Computed values

Calculations on Si$_{2}$ON$_{2}$(010) surface [No. 36] with r2SCAN+rVV10 yield a surface energy of 2.42 J/m2.
With r²SCAN, we obtain for AlLiO$_{2}$(101) surface [No. 92] (remark: may be polar) a surface energy of 1.79 J/m2.
With r²SCAN, we obtain for Co$_{2}$Pa(110) surface [No. 141] (remark: perhaps lowered by a distortion) a surface energy of 1.24 J/m2.
Calculations on the (001) surface of Ta2Nb2Pd [I4/mmm] with r²SCAN yield a surface energy of 1.94 J/m2.
Calculations on SnLa$_{2}$O$_{5}$(012) surface [No. 62] with r²SCAN yield a surface energy of 1.01 J/m2.
Calculations on MnB(112) surface [No. 141] with r²SCAN yield a surface energy of 2.44 J/m2.
With r²SCAN, we obtain for WBi$_{4}$O$_{8}$Te(100) surface [No. 30] a surface energy of 0.42 J/m2.
With r2SCAN+rVV10, we obtain for the (011) surface of Pb2(BF4)F3 [P-1] a surface energy of 0.33 J/m2.